tetragonal Li$_2$GaBS$_4$ (I$\bar{4}$) by DFT (r2SCAN) => mean atomic volume 17 Å^3/atom
LaBi2O4Br (P4/mmm), +0.8% uniaxial strain along [100] by vdW-DF3-opt1 => mean atomic volume 18 Å^3/atom